compound	space group	system	functional	result	lab value
FeTiO3	Pnc2	-	r2SCAN+U	density 4.91 g/cm³; energy above competing phases 83 meV/atom	FeTiO3 (R-3): density = 4.72 g/cm³
lead orthosilicate (Pb2SiO4)	C2	-	r²SCAN	density 5.98 g/cm³; energy above competing phases 55 meV/atom	Pb2SiO4 (P2/m): density = 7600 kg/m³
Mn5NiRhPd	P4/mmm	-	r²SCAN	density 7.96 g/cm³; cohesive energy 4.11 eV/atom; states at Fermi level 0.35 per eV per atom	-
Sc2ZrAs2Se2	R3m	-	r2SCAN+rVV10	density 5.14 g/cm³; energy above competing phases 88 meV/atom; cohesive energy 5.27 eV/atom; states at Fermi level 0.19 per eV per atom	-
Al2InN3	P-3m1	-	GGA-PBEsol	density 6.016 g/cm³; mean distance to the nearest neighbour 2.097 Å; lattice constant a 3.003 Å; lattice constant c 7.450 Å; mean distance from the Al site to its 6 nearest neighbours 2.072 Å	-
Tl2PtHfS4	I4/mcm	-	GGA-PBE	density 7.36 g/cm³; energy above competing phases 101 meV/atom; cohesive energy 4.29 eV/atom	-
Lu3O4F	C2/c	-	r²SCAN	density 9.13 g/cm³; energy above competing phases 189 meV/atom; cohesive energy 6.93 eV/atom	-
AgInS2	R-3m	-	r²SCAN	density 5.97 g/cm³; energy above competing phases 44 meV/atom; cohesive energy 3.33 eV/atom	AgInS2 (chalcopyrite, I-42d): density = 4.97 g/cm³
ThCr2Si2-type SrCo2Si2	I4/mmm	-	r²SCAN	density 5.26 g/cm³; energy above competing phases -10 meV/atom; cohesive energy 4.57 eV/atom; states at Fermi level 0.31 per eV per atom	-
BaGdFe2O5	Pmma	-	r2SCAN+U	density 6.78 g/cm³; energy above competing phases 10 meV/atom	-
LuFe2HfO6	P21	-	r2SCAN+U	density 8.27 g/cm³; energy above competing phases 57 meV/atom	-
Mg12ZrAl16	I-43m	-	GGA-PBEsol	density 2.44 g/cm³; states at Fermi level 0.47 per eV per atom	-
W2Ni3B	P63/mmc	no spin	r²SCAN	density 13.78 g/cm³; cohesive energy 6.03 eV/atom; states at Fermi level 0.98 per eV per atom	-
MnInAs	P4/nmm	-	GGA-PBE	density 5.97 g/cm³; energy above competing phases 124 meV/atom; cohesive energy 3.11 eV/atom; states at Fermi level 0.36 per eV per atom	-
Pd3PtIn4	Im-3m	-	r²SCAN	density 11.55 g/cm³; energy above competing phases 48 meV/atom; cohesive energy 3.99 eV/atom; states at Fermi level 0.31 per eV per atom	-
Zr3W	Pm-3n	-	GGA-PBE	density 9.17 g/cm³; energy above competing phases 271 meV/atom; cohesive energy 6.53 eV/atom; states at Fermi level 1.49 per eV per atom	-
TiSnO3	R3m	-	r2SCAN+rVV10	density 5.72 g/cm³; energy above competing phases 99 meV/atom; cohesive energy 5.88 eV/atom	-
TaTe2Br6	P-1	-	r2SCAN+rVV10	density 4.79 g/cm³; energy above competing phases 43 meV/atom; cohesive energy 3.19 eV/atom	-
Na3RhSi	P4/nmm	-	r²SCAN	density 2.56 g/cm³; energy above competing phases 12 meV/atom; cohesive energy 3.01 eV/atom; states at Fermi level 0.33 per eV per atom	-
RbLiF2	I-42d	-	r²SCAN	density 3.56 g/cm³; energy above competing phases 44 meV/atom; cohesive energy 4.00 eV/atom	-
CoH3AsO6	P21	-	r2SCAN+rVV10	density 4.17 g/cm³; energy above competing phases 47 meV/atom; cohesive energy 4.06 eV/atom	-
LiCa	Pm-3m	-	GGA-PBEsol	density 1.28 g/cm³; states at Fermi level 0.93 per eV per atom	-
Hf2Zr	P6/mmm	-	r²SCAN	density 11.00 g/cm³; cohesive energy 6.07 eV/atom; states at Fermi level 0.84 per eV per atom	-
Li3Cr2O5	P-1	-	r2SCAN+U	density 3.99 g/cm³; energy above competing phases 16 meV/atom	-